First-principles data

## triclinic WSbO5 (No. 1)
r2SCAN+rVV10 results
volume of the unit cell: 362.0 Å³
number of formula units Z: 4
volume per atom: 12.93 Å³

## cubic Li6CdCl8 (No. 225)
PBE results
unit cell volume: 1141 Å³
number of atoms in the cell: 60

## rhombohedral CdHgSSe (No. 160)
PBE results
unit cell volume (hexagonal axes): 340.7 Å³
number of atoms in the cell: 12
volume per atom: 28.39 Å³

## cubic Nb3Fe3B (No. 227)
r²SCAN results
cell volume: 1567 Å³
number of formula units Z: 16

## monoclinic LuYSi2O7 (No. 5)
r²SCAN results
unit-cell volume: 280.9 Å³
number of atoms in the cell: 22

## orthorhombic InAl2B2N5 (No. 44)
LDA results
conventional cell volume: 179.5 Å³
number of formula units Z: 2

## AgAl (P42/mmc)
EAM (force field) results
remark: doubtful: it relaxed to a cell whose proportions differ from the given one's by over 8%
cell volume V (8 atoms): 133.5 Å³

## rhombohedral Sc8Si4Te3Se (No. 166)
PET-OMat-S (machine-learned potential) results
volume of the conventional unit cell (hexagonal axes): 1083 Å³
number of formula units Z: 3

## tetragonal CrFeAs (No. 129)
MACE-MPA-0 (machine-learned potential) results
unit cell volume (6 atoms): 78.52 Å³
volume per atom: 13.09 Å³

## trigonal Mg2Sc2S3Te2 (No. 164)
HSE06+D3 results
unit cell volume (9 atoms): 234.8 Å³

## rhombohedral TaS2 (No. 166)
HSE06+D3(BJ) results
unit-cell volume (hexagonal axes, 9 atoms): 166.4 Å³
volume per atom: 18.49 Å³

## monoclinic Sr5Ga6O14 (No. 14)
r²SCAN results
unit cell volume: 727.0 Å³
number of formula units Z: 2
volume per atom: 14.54 Å³

## orthorhombic ZrNi2Cu3 (No. 65)
PET-OMat-S (machine-learned potential) results
unit-cell volume: 161.0 Å³
number of atoms in the cell: 12

## rock-salt SrSe (No. 225)
PBEsol results
volume of the unit cell: 237.2 Å³
number of atoms in the cell: 8

## tetragonal TiO2 (No. 137)
AM05 results
unit-cell volume (Z = 2): 58.48 Å³

## ScSbS3 (P21/m)
rVV10 results
cell volume V (10 atoms): 238.2 Å³

## cubic NiSn (No. 221)
r²SCAN results
cell volume V: 31.71 Å³
number of formula units Z: 1
volume per atom: 15.85 Å³

## monoclinic WMoSi4 (No. 12)
PBE results
cell volume V: 164.4 Å³
number of formula units Z: 2
volume per atom: 13.70 Å³

## orthorhombic CCl3F (No. 62)
rVV10 results
conventional cell volume: 433.1 Å³
number of atoms in the cell: 20

## tetragonal CsIn3As2Se2 (No. 119)
r2SCAN+rVV10 results
cell volume (16 atoms): 488.2 Å³

## R-phase TiNi (No. 147)
r²SCAN results
cell volume: 239.9 Å³
number of formula units Z: 9

## tetragonal IrCoNi2Si2 (No. 99)
SevenNet-l3i5 (machine-learned potential) results
conventional cell volume (6 atoms): 72.49 Å³
volume per atom: 12.08 Å³

## cubic DyNiSb (No. 216)
PBE+D3 results
cell volume V: 246.5 Å³
number of formula units Z: 4
volume per atom: 20.54 Å³

## orthorhombic LaY2GaO6 (No. 73)
r²SCAN results
unit cell volume (Z = 8): 1172 Å³

## trigonal HgZnSSe (No. 156)
MACE-MPA-0 (machine-learned potential) results
cell volume V: 101.4 Å³
number of formula units Z: 1

## tetragonal Nb4AlB (No. 124)
r²SCAN results
conventional cell volume (12 atoms): 186.6 Å³
volume per atom: 15.55 Å³

## orthorhombic Nb3Mo13 (No. 38)
r²SCAN results
volume of the unit cell: 512.9 Å³
number of atoms in the cell: 32
volume per atom: 16.03 Å³

## hexagonal Lu2CTe (No. 194)
r2SCAN+rVV10 results
volume of the conventional unit cell (Z = 2): 162.7 Å³

## tetragonal MgPt4Zn3 (No. 139)
PET-OMAD-S (machine-learned potential) results
volume of the conventional unit cell: 227.9 Å³
number of formula units Z: 2
volume per atom: 14.24 Å³

## rhombohedral BaSnF6 (No. 166)
HSE06 results
unit cell volume (hexagonal axes, Z = 3): 370.5 Å³

## rhombohedral InBi3Sb6 (No. 166)
r2SCAN+rVV10 results
volume of the unit cell (hexagonal axes, 30 atoms): 906.3 Å³
volume per atom: 30.21 Å³

## Hg5SSe4 (R3m)
LDA results
cell volume V (hexagonal axes): 823.6 Å³
number of formula units Z: 3